Computed values

Q: What does HSEsol give for triclinic ScCu<sub>5</sub>Ga<sub>6</sub>Si (P1) (middle impurity pair)?
A: The density of states within about 0.4 eV of the Fermi level is 0.213 states/eV per atom.

Q: What does hybrid DFT (HSE06) give for rhombohedral YCuO<sub>3</sub> (R-3c)?
A: The density of states within about 0.4 eV of the Fermi level is 0.182 states/eV per atom and the highest zone-centre vibration of the computed cell is 625.4 cm⁻¹.

Q: What does DFT (r2SCAN) give for Nb4Ni3Rh5 (Pm)?
A: The density of states within about 0.4 eV of the Fermi level is 1.069 states/eV per atom.

Task: estimate the DFT (r2SCAN) result for Ni substituting for Si in cubic Co<sub>2</sub>ZnSi (Fm-3m) (substituted fraction x = 1/8).
Answer: density of states within about 0.4 eV of the Fermi level 0.560 states/eV per atom

Q: What does DFT-PBEsol give for Co2AlInO8 (P-1) (on the lattice of Ir2AlInO8)?
A: The density of states within about 0.4 eV of the Fermi level is 0.560 states/eV per atom, the spin polarisation near the Fermi level is -66.94 % and the largest spin moment on one atom is 0.975 μB.

Q: What does optB88-vdW give for Bi substituting for Nb (site 1 of 2) in monoclinic Nb<sub>2</sub>WMoS<sub>8</sub> (Pm) (substituted fraction x = 1/4)?
A: The density of states within about 0.4 eV of the Fermi level is 0.402 states/eV per atom.

Q: What does DFT-PBEsol give for tetragonal La<sub>6</sub>Sn<sub>3</sub>Se<sub>2</sub> (I4/mmm)?
A: The density of states within about 0.4 eV of the Fermi level is 0.690 states/eV per atom.

Q: What does DFT (r2SCAN) give for a neutral Ge vacancy (site 11 of 11) in SnGe11 (Pm) (24-atom cell)?
A: The density of states within about 0.4 eV of the Fermi level is 0.160 states/eV per atom.